Calculated properties

* trigonal barium mercury uranium bromide BaHgUBr6 (P-31c): r2SCAN+rVV10 volume of the conventional unit cell (18 atoms) 747.0 Å³
* TiSi (P4/mmm): rev-vdW-DF2 volume of the unit cell (Z = 1) 28.80 Å³
* orthorhombic lead oxide PbO2 (Pnma): PBEsol unit cell volume 160.6 Å³, number of atoms in the cell 12
* trigonal BeZn2S2Se (P3m1): PBEsol unit cell volume (Z = 1) 111.4 Å³, volume per atom 18.57 Å³
* monoclinic ordered NbAs0.5P0.5 (Cm): r2SCAN cell volume V (16 atoms) 267.8 Å³
* tetragonal lithium indium phosphide Li3InP2 (I-42d): r2SCAN cell volume 433.7 Å³, number of atoms in the cell 24
* tetragonal intermetallic CoIn2Cu (P4/mmm): SevenNet-0 (machine-learned potential) (remark: not the ground state) cell volume (4 atoms) 64.82 Å³
* orthorhombic magnesium arsenide MgAs2 (Cmce): PET-OMAD-S (machine-learned potential) unit cell volume 763.4 Å³, number of atoms in the cell 36, volume per atom 21.21 Å³
* Ti2HfNi (P4/mmm): PBEsol volume of the unit cell 63.50 Å³, number of formula units Z 1
* CsKSn2Bi2 (P3m1): r2SCAN+rVV10 unit cell volume 241.1 Å³, number of formula units Z 1
* orthorhombic CaInNO (Pca21): SevenNet-l3i5 (machine-learned potential) cell volume 273.5 Å³, number of formula units Z 4, volume per atom 17.09 Å³
* Tl2AgCuS2 (Ibam): r2SCAN+rVV10 unit cell volume 523.0 Å³, number of atoms in the cell 24